Calculated properties

Calculations on monoclinic Li<sub>3</sub>Mn<sub>3</sub>CrO<sub>8</sub> (C2/m) with r²SCAN+U yield a hole effective mass along the a axis of 4.2 m_e and a m<sub>h</sub>* along b of 5.0 m_e.
Calculations on orthorhombic BaNd<sub>2</sub>O<sub>4</sub> (Pnma) with r2SCAN yield a hole effective mass along the a axis of 3.5 m_e, a m<sub>h</sub>* along b of 5.1 m_e and a hole effective mass along the c axis of 8.6 m_e.
Calculations on tetragonal Sr<sub>2</sub>Cu<sub>2</sub>TeSF<sub>2</sub> (P4mm) with r2SCAN yield an effective mass of holes in the a–b plane of 0.55 m_e.
Calculations on monoclinic Sr<sub>2</sub>CdCl<sub>6</sub> (P2<sub>1</sub>/c) with r²SCAN+rVV10 yield a hole eff. mass (6° from ab-plane normal) of 1.9 m_e, a m<sub>h</sub>* along b of 10 m_e and a hole mass 6° off the a-axis of 12 m_e.
Calculations on triclinic Ag<sub>2</sub>W<sub>2</sub>O<sub>7</sub> (P-1) with r2SCAN yield an effective mass of holes in a direction inclined at 2° to [01−1] of 1.4 m_e, an effective mass of holes in a direction inclined at 11° to [111] of 3.7 m_e and a m* of holes at 13° from the normal to (100) of 12 m_e.
With r2SCAN, we obtain for trigonal Ag<sub>2</sub>Sc<sub>2</sub>HfS<sub>6</sub> (P-31m) an effective mass of holes in the a–b plane of 0.76 m_e and a hole effective mass along the c axis of 0.40 m_e.
With r²SCAN+rVV10, we obtain for FrAmBr6 (R-3m) an effective mass of holes in the a–b plane of 1.2 m_e and a hole effective mass along the c axis of 7.0 m_e.
With r²SCAN+rVV10, we obtain for KHgBrF2 (P21/m) a hole effective mass along the a axis of 3.6 m_e, a m<sub>h</sub>* along b of 5.9 m_e and an effective mass of holes along c* of 48 m_e.